[PBEsol] orthorhombic BiHfMg in Fmmm: average volume per atom = 24 A^3/atom